We ran r2SCAN on a (110)-oriented surface of In$_2$Nb$_3$F$_9$ (space group C2/m) (InF termination above F) and found that its outer atoms move out from slab middle (F) is 0.06 Å and its outer atoms move out from slab middle (In) is -0.37 Å. We ran r2SCAN on a (01-12)-oriented surface of Sc$_6$Mg$_3$O (space group R-3m) (2 Mg termination above Sc) and found that its outer atoms move out from slab middle (Mg) is -0.21 Å. We ran r2SCAN on a (010)-oriented surface of TlCuHfSe$_3$ (space group Cmcm) (a half-occupied layer of Tl termination above 2 Se) and found that its outer atoms move out from slab middle (Tl) is -0.44 Å. We ran r2SCAN on a (10-1)-oriented surface of Sc$_6$Sb$_5$Se (space group C2/m) (Sc$_6$Sb$_5$Se termination above Sc$_6$Sb$_5$Se) and found that its outer atoms move out from slab middle (Sc) is -0.18 Å, its outer atoms move out from slab middle (Sb) is 0.18 Å and its outer atoms move out from slab middle (Se) is -0.06 Å. We ran r2SCAN on a (110)-oriented surface of CaF2-type cobalt disilicide (CoSi$_2$ termination above CoSi$_2$) and found that its outer atoms move out from slab middle (Si) is -0.07 Å and its outer atoms move out from slab middle (Co) is 0.02 Å. We ran r2SCAN on a (100)-oriented surface of SrEr$_2$O$_4$ (space group Pnma) (a half-occupied layer of Sr termination above O) and found that its outer atoms move out from slab middle (Sr) is -0.16 Å. When the (100) surface of In6Se7 (space group P21/m) (ending in InSe over Se) is calculated with r2SCAN+rVV10, the outer atoms move out from slab middle (Se) is 0.38 Å and the outer atoms move out from slab middle (In) is 0.02 Å. When a (110)-oriented surface of ScCu$_4$In (space group F-43m) (a half-occupied layer of Cu termination above ScCu$_2$In) is calculated with r2SCAN, the outer atoms move out from slab middle (Cu) is -0.24 Å. When a (011)-oriented surface of Ho$_2$FeC$_4$ (space group Ibam) (C termination above HoC) is calculated with r2SCAN, the outer atoms move out from slab middle (C) is -0.20 Å. When a (10-11)-oriented surface of Dy$_5$Tl$_3$ (space group P6$_3$/mcm) (Dy termination above DyTl) is calculated with r2SCAN, the outer atoms move out from slab middle (Dy) is -0.49 Å. When a (10-11)-oriented surface of BaZn$_2$V$_2$O$_8$ (space group P-3) (O termination above Zn) is calculated with r2SCAN, the outer atoms move out from slab middle (O) is -0.19 Å. We ran r2SCAN+rVV10 on a (010)-oriented surface of Sb$_3$AsS$_6$ (space group Pmc2$_1$) (S termination above Sb, S, S and Sb) and found that its outer atoms move out from slab middle (S) is 0.06 Å. When a (001)-oriented surface of Sc$_2$InSe$_4$ (space group Cmcm) (a half-occupied layer of InSe termination above Se) is calculated with r2SCAN, the outer atoms move out from slab middle (Se) is 0.05 Å and the outer atoms move out from slab middle (In) is -0.93 Å. When a (101)-oriented surface of tin monotelluride (space group Pnma) (Sn termination above Sn) is calculated with r2SCAN+rVV10, the outer atoms move out from slab middle (Sn) is -0.69 Å. We ran r2SCAN on a (0001)-oriented surface of Ba$_3$Y$_4$O$_9$ (space group R32) (Y termination above 3 O) and found that its outer atoms move out from slab middle (Y) is -0.40 Å. We ran r2SCAN on a (011)-oriented surface of ZnAu$_2$F$_8$ (space group P2$_1$/c) (F termination above F, Au, F and F) and found that its outer atoms move out from slab middle (F) is -0.25 Å. When a (110)-oriented surface of SnGe (space group F-43m) (SnGe termination above SnGe) is calculated with r2SCAN, the outer atoms move out from slab middle (Sn) is -0.48 Å and the outer atoms move out from slab middle (Ge) is 0.35 Å. When a (110)-oriented surface of antiperovskite Sc$_3$InC (space group Pm-3m) (a half-occupied layer of Sc termination above ScInC) is calculated with r2SCAN, the outer atoms move out from slab middle (Sc) is -0.37 Å. We ran r2SCAN+rVV10 on the (1-10) surface of Nb2S9 (space group P-1) (ending in S over S and 2 S) and found that its outer atoms move out from slab middle (S) is 0.01 Å.